the relaxation of a second structure type (r2SCAN+rVV10) predicts that RbInO2 (I-42d) has an Eg (DFT, α-NaFeO₂ structure type) of 2.81 eV.